First-principles data

Task: estimate the r2SCAN+D3(BJ)-ATM result for TaAl (P-6m2).
Answer: unit cell volume 33.78 Å³ and number of formula units Z 1

Task: estimate the r2SCAN result for RbNaCa2Re2O10 (P4/nmm).
Answer: volume of the conventional unit cell (32 atoms) 557.8 Å³

Task: estimate the BEEF-vdW result for Ba2AgIn4Al3 (P-4m2).
Answer: unit cell volume (10 atoms) 276.1 Å³

Q: What does LDA give for Ni3In2Sb (P3m1)?
A: The unit cell volume (36 atoms) is 587.2 Å³ and the volume per atom is 16.31 Å³.

Task: estimate the r2SCAN result for CsLi2AsBr6 (R-3).
Answer: cell volume (hexagonal axes, 30 atoms) 1034 Å³ and volume per atom 34.48 Å³

Task: estimate the r2SCAN result for delafossite EuCuO2.
Answer: unit cell volume (hexagonal axes, 12 atoms) 196.4 Å³ and volume per atom 16.37 Å³

Q: What does r2SCAN+D3(BJ)-ATM give for InGaPSb (R3m)?
A: The unit cell volume (hexagonal axes) is 648.4 Å³ and the number of atoms in the cell is 24.

Q: What does r2SCAN give for TiTa6W5 (Immm)?
A: The cell volume V (Z = 2) is 405.6 Å³ and the volume per atom is 16.90 Å³.

Q: What does r2SCAN+U give for Bi2CoMnO6 (R3)?
A: The conventional cell volume (hexagonal axes) is 361.2 Å³ and the number of atoms in the cell is 30.

Task: estimate the LDA result for Sr2SeTe (R3m).
Answer: unit-cell volume (hexagonal axes) 383.2 Å³ and number of formula units Z 3

Q: What does r2SCAN+rVV10 give for ZrRuIrAl (F-43m)?
A: The cell volume is 247.0 Å³ and the number of atoms in the cell is 16.

Q: What does rMS-RPBEl give for Ta3Hg (Pm-3n)?
A: The volume of the unit cell (Z = 2) is 145.2 Å³ and the volume per atom is 18.15 Å³.

Task: estimate the PET-MAD-S 1.6+D3(BJ) (machine-learned potential) result for In2Al2PAs3 (P-4m2).
Answer: cell volume V (8 atoms) 196.3 Å³

Q: What does r2SCAN+D4 give for CuNbBr5Cl (P1)?
A: The cell volume is 227.5 Å³ and the number of formula units Z is 1.

Task: estimate the LDA result for gallium nitride (GaN) (P63/mmc).
Answer: volume of the unit cell 59.39 Å³ and number of formula units Z 2

Q: What does PBEsol give for PbGe9 (Imm2)?
A: The cell volume (Z = 2) is 489.6 Å³.

Task: estimate the PBE+D3(BJ) result for MoSTe (P63mc).
Answer: conventional cell volume (6 atoms) 121.0 Å³

Task: estimate the PBEsol result for VNb2N3 (P-62m).
Answer: conventional cell volume 59.51 Å³ and number of atoms in the cell 6

Q: What does r2SCAN give for La2GaN2 (P21/m)?
A: The cell volume (Z = 2) is 184.1 Å³.

Q: What does r2SCAN+rVV10 give for cesium hexachloropalladate(IV) (Cs2PdCl6) (I4/mmm)?
A: The unit cell volume (Z = 2) is 506.2 Å³ and the volume per atom is 28.12 Å³.

Task: estimate the r2SCAN result for Ga3ScO6 (R32).
Answer: unit cell volume (hexagonal axes) 609.4 Å³ and number of formula units Z 6

Q: What does r2SCAN give for Sr2Mg7As6 (P-31m)?
A: The volume of the unit cell (15 atoms) is 358.8 Å³ and the volume per atom is 23.92 Å³.

Q: What does PBEsol give for Sc4TeSe5 (C2)?
A: The volume of the unit cell is 490.0 Å³ and the number of formula units Z is 2.

Q: What does PBE give for Fe3Pt2Co3 (P-4m2)?
A: The conventional cell volume (Z = 1) is 101.1 Å³.

Q: What does r2SCAN give for K2Ni2CoF9 (P3m1)?
A: The cell volume V (Z = 1) is 178.4 Å³ and the volume per atom is 12.74 Å³.

Task: estimate the r2SCAN result for hafnium tin carbide MAX phase.
Answer: cell volume (8 atoms) 138.4 Å³

Q: What does rMS-RPBEl give for Ti2IrCo5 (Amm2)?
A: The conventional cell volume is 189.2 Å³ and the number of atoms in the cell is 16.

Q: What does PBEsol give for HfVFeNi (P4mm)?
A: The volume of the unit cell is 53.09 Å³ and the number of formula units Z is 1.

Task: estimate the vdW-DF3-opt2 result for TiWGe2Si2 (F222).
Answer: unit cell volume 350.4 Å³ and number of formula units Z 4

Q: What does HSE06 give for BaRh2As (R-3m)?
A: The unit-cell volume (hexagonal axes, 12 atoms) is 263.7 Å³.

Task: estimate the vdW-DF2 result for YSc2InC (P4/mmm).
Answer: unit cell volume (Z = 1) 107.2 Å³

Task: estimate the PBEsol result for W2TaN3 (P-6m2).
Answer: unit-cell volume 61.67 Å³, number of formula units Z 1 and volume per atom 10.28 Å³